DFT results

According to r2SCAN+D4, LaAlGeI<sub>2</sub> (#160) has a conventional cell volume (hexagonal axes) of 505.7 Å³ and a number of atoms in the cell of 15.
At the LDA level, Ca<sub>2</sub>NH (#164) shows a conventional cell volume of 60.50 Å³, a number of formula units Z of 1 and a volume per atom of 15.13 Å³.
At the MACE-MPA-0 (machine-learned potential) level, Co<sub>3</sub>IrSi<sub>4</sub> (#146) shows a conventional cell volume (hexagonal axes, Z = 3) of 275.2 Å³.
At the PBEsol level, tetragonal BaNi<sub>2</sub>P<sub>4</sub> shows a conventional cell volume of 240.5 Å³ and a number of formula units Z of 2.
At the SevenNet-l3i5 (machine-learned potential) level, CsHO (#62) shows a conventional cell volume of 249.8 Å³ and a number of formula units Z of 4.
According to MACE-MPA-0 (machine-learned potential), AgCu4Sn (F-43m) has a conventional cell volume of 356.3 Å³, a number of atoms in the cell of 24 and a volume per atom of 14.85 Å³.
At the r2SCAN level, RbSiF5 (R32) shows a conventional cell volume (hexagonal axes, Z = 3) of 329.9 Å³.
According to r2SCAN, zinc blende MgTe has a conventional cell volume of 270.4 Å³ and a number of formula units Z of 4.